Calculated properties

formula & symmetry & theory & m$_{e}$* along c [m_e] & electron effective mass along [100] [m_e] & electron effective mass along b [m_e] \\
\hline
ZnCuKS$_{2}$ & Cmme & r2SCAN & 0.37 & 0.39 & 0.61 \\